Simulation summary

Within r²SCAN, cubic Yb-Pd compound YbPd3 (Pm-3m) is found to have a modulus of the Yb atomic spin moment with SO coupling of 0.51 Bohr magnetons.
orthorhombic PbCuHgO4 (lead copper mercury oxide) (Imma) was studied in r²SCAN, where its modulus of the Cu atomic spin moment with SO coupling equals 0.64 Bohr magnetons.
tetragonal Mn-Pt-In compound MnPt12In3 (P4/mmm) was studied in r²SCAN, where its modulus of the Mn atomic spin moment with SO coupling equals 4.06 Bohr magnetons and its net spin magnetic moment including spin–orbit interaction equals 4.33 μB per formula unit.